We ran r²SCAN+U+rVV10 on monoclinic CrHI<sub>4</sub> (No. 15) and found that its energy above the ground-state hull is 69 meV atom⁻¹, its ρ is 4.24 g/cm³ and its SOC-corrected formation energy is -0.296 eV/atom.
When hexagonal Mo<sub>2</sub>Mn<sub>3</sub>Si (No. 194) is calculated with DFT-PBEsol (remark: the magnetic order is undecided), the magnetic moment is 0.61 Bohr magnetons per atom.
When orthorhombic C<sub>5</sub>H<sub>9</sub>N<sub>2</sub>O<sub>8</sub>Tb (No. 20) is calculated with r²SCAN+rVV10 and r²SCAN, the dominant Raman mode frequency is 142 cm⁻¹, the area percentage of the strongest Raman peak is 6, the scattering efficiency of the strongest Raman-active phonon is 37 ×10⁻⁹ per cm per sr, the combined scattering efficiency of all Raman-active modes is 600 ×10⁻⁹ per cm per sr and the average high-frequency dielectric constant ε<sub>∞</sub> is 2.48.
We ran hybrid DFT (HSE06) on cubic NaSrHfSbO<sub>6</sub> (No. 216) and found that its magnetic moment is 0.00 Bohr magnetons per atom.
We ran r²SCAN with spin–orbit coupling on orthorhombic ScIrSi (No. 62) (remark: The undoped crystal's own electrons and holes change the coefficient by 10 μV/K or more up to 10²¹ per cm³ at 300 K, up to 10²¹ at 600 K and up to 10²¹ at 900 K, and the second set's often at heavier doping and lower temperature too. Those values, of which some even have their sign reversed, hang on the overlap, and on giving electrons and holes the same relaxation time. HSE06 gives these bands no gap) and found that its intrinsic S at T = 300 K (DOS scattering model) is 1 μV/K, its intrinsic S at T = 600 K (DOS scattering model) is -3 μV/K and its intrinsic S at T = 900 K (DOS scattering model) is -8 μV/K.
We ran DFT (r2SCAN) on tetragonal CaIrGa<sub>6</sub> (No. 123) and found that its single-crystal elastic constant C11 is 129 GPa, its single-crystal elastic constant C12 is 43.4 GPa, its single-crystal elastic constant C13 is 69.8 GPa, its single-crystal elastic constant C33 is 126 GPa, its single-crystal elastic constant C44 is 32.9 GPa and its single-crystal elastic constant C66 is 30.0 GPa.
When rhombohedral Ge<sub>4</sub>SbPTe<sub>4</sub>(11-20) (No. 160) is calculated with DFT (r2SCAN), the surface formation energy is 0.40 J m-2.
When MoCoPt2 (P4/mmm) is calculated with DFT-PBEsol, the unit-cell parameter a is 3.782 Å, the c-axis lattice parameter is 3.865 Å, the ρ is 16.37 g/cm³ and the ⟨d<sub>NN</sub>⟩ is 2.674 Å.